1. monoclinic AlTiS₃ in #12: r²SCAN+U+rVV10 unit-cell volume 1486 Å³, number of atoms in the cell 80
2. tetragonal HfSiO₄ in #109: DFT (PBEsol) cell volume 243.0 Å³, number of atoms in the cell 24
3. orthorhombic KY₂AuTe₄ in #63: r²SCAN+rVV10 unit cell volume (Z = 4) 1010 Å³
4. trigonal Be₁₀P₂Se₇ in #156: r²SCAN+rVV10 cell volume V (19 atoms) 304.4 Å³
5. orthorhombic Sn₄O₂F₂IBr in #35: DFT (PBEsol) unit cell volume 413.3 Å³, number of formula units Z 2
6. WN in Cmcm: DFT (r2SCAN) unit-cell volume (Z = 8) 161.7 Å³
7. Ca5Ge2N6 in C2/m: DFT (r2SCAN) volume of the unit cell 390.8 Å³, number of atoms in the cell 26
8. monoclinic VAu₄ in #12: DFT (PBEsol) cell volume (Z = 2) 163.7 Å³
9. tetragonal UAsS in #139: N12 volume of the unit cell (Z = 4) 229.9 Å³, volume per atom 19.16 Å³
10. tetragonal Ta₄WC₄ in #87: DFT (r2SCAN) cell volume 213.3 Å³, number of formula units Z 2
11. monoclinic La₂GeSiO₇ in #8: DFT (PBE) unit cell volume 343.7 Å³, number of formula units Z 2
12. orthorhombic YCoSn in #62: DFT (r2SCAN) conventional cell volume 252.8 Å³, number of atoms in the cell 12
13. rhombohedral Ca₄Ni₄Si₃Ge in #146: DFT (r2SCAN) volume of the conventional unit cell (hexagonal axes) 689.5 Å³, number of atoms in the cell 36
14. orthorhombic MoAlGe in #43: revTPSS unit-cell volume (Z = 8) 354.7 Å³, volume per atom 14.78 Å³
15. orthorhombic NbIr₂Fe in #63: MACE-MPA-0 (machine-learned potential) conventional cell volume 230.5 Å³, number of formula units Z 4, volume per atom 14.41 Å³
16. TiRh6Au2 in Immm: DFT (PBEsol) unit cell volume 258.1 Å³, number of formula units Z 2
17. monoclinic Cs₅NpS₆ in #12: r²SCAN+rVV10 cell volume (24 atoms) 854.2 Å³
18. orthorhombic Sc₂Ni₂Pb in #71: DFT (PBEsol) conventional cell volume (10 atoms) 172.4 Å³
19. antifluorite Ca₂Si: PET-OMat-S (machine-learned potential) unit cell volume 367.7 Å³, number of atoms in the cell 12
20. cubic CuO in #225: PET-OMat-S (machine-learned potential) unit cell volume (8 atoms) 76.45 Å³, volume per atom 9.556 Å³
21. orthorhombic Ta₅Pt in #65: EAM (force field) volume of the unit cell 214.6 Å³, number of formula units Z 2
22. rhombohedral Sn₃Si₂ in #166: GFN1-xTB (tight binding) unit cell volume (hexagonal axes, 30 atoms) 859.2 Å³
23. rhombohedral TaSi₆C₇ in #160: DFT (PBEsol) unit cell volume (hexagonal axes) 456.8 Å³, number of atoms in the cell 42
24. Cs2TiS3 in Cmcm: rev-vdW-DF2 cell volume 733.4 Å³, number of formula units Z 4